{"compound": "CsGeSbBr6", "space_group": "P312, no. 149", "method": "r2SCAN meta-GGA", "E_form [eV per atom]": -1.07}
{"compound": "C10H10ClNO3", "space_group": "P-1, no. 2", "method": "r2SCAN+rVV10", "E_form [eV per atom]": -0.37}
{"compound": "alpha-PbO2-type ZnF2", "measured": "ZnF2 (P42/mnm): formation enthalpy = -764.4 kJ/mol (298 K, fluorine bomb calorimetry)", "method": "r2SCAN meta-GGA", "E_form [eV per atom]": -2.59}
{"compound": "RbLi2BiCl6", "space_group": "R-3, no. 148", "method": "HSE06 hybrid DFT", "remark": "doubtful: it includes the strain energy of another functional's geometry", "E_form [eV per atom]": -1.61}
{"compound": "LiMoO3", "space_group": "R3c", "method": "r2SCAN meta-GGA", "E_form [eV per atom]": -2.19}
{"compound": "Sc3Ru2Co", "space_group": "Cmmm, no. 65", "method": "DFT (PBEsol)", "E_form [eV per atom]": -0.46}
{"compound": "CaPt2GaAl", "space_group": "I-4m2, no. 119", "method": "r2SCAN meta-GGA", "E_form [eV per atom]": -1.00}
{"compound": "Na3USn2Te6", "space_group": "C2/m, no. 12", "method": "r2SCAN+rVV10", "E_form [eV per atom]": -0.80}